DFT results

We ran SCAN+rVV10 on Al3RhIr2 in #65 (+2% biaxial strain in the (001) plane) and found that its density of states N(E) averaged over approximately EF ± 0.2 eV is 0.343 states/eV per atom, its E_strain is 14.08 meV/atom and its mean in-plane stress σ∥ (positive = tensile) is 8.509 GPa.
We ran DFT-PBEsol on a (10-10)-oriented Ga4CuNi2Y surface in #166 (4.7 Å film) and found that its density of states N(E) averaged over approximately EF ± 0.2 eV is 0.417 states/eV per atom.
We ran DFT (r2SCAN) on SnNbTiC in #164 (on the lattice of TiNbGaC) and found that its density of states N(E) averaged over approximately EF ± 0.2 eV is 0.394 states/eV per atom.
We ran LDA (VWN) on AuAgS2 in #12 and found that its density of states N(E) averaged over approximately EF ± 0.2 eV is 0.130 states/eV per atom.
We ran DFT-PBEsol on a (10-10)-oriented Y3Sb2S surface in #164 (7.2 Å film) and found that its density of states N(E) averaged over approximately EF ± 0.2 eV is 0.741 states/eV per atom.
We ran HSE12s on ZrMoC2 in R3m and found that its density of states N(E) averaged over approximately EF ± 0.2 eV is 0.057 states/eV per atom.
We ran DFT-PBEsol on TaAu2 in I4/mmm (on the lattice of HfAu2) and found that its density of states N(E) averaged over approximately EF ± 0.2 eV is 0.842 states/eV per atom, its mean carrier speed at the Fermi energy is 3.559 10⁵ m/s, its Drude plasma energy ħω_p averaged over directions is 4.308 eV, its bare in-plane plasma frequency ωp,ab is 4.399 eV, its ωp ∥ c is 4.121 eV and its ρ × λ (directional average) is 10.87 10⁻¹⁶ Ω m².
We ran DFT (r2SCAN) on Ti5MoRu4 in P4/mmm (+3% shear strain between [001] and [110]) and found that its density of states N(E) averaged over approximately EF ± 0.2 eV is 0.497 states/eV per atom, its E_strain is 2.985 meV/atom and its shear component of the stress tensor is 2.255 GPa.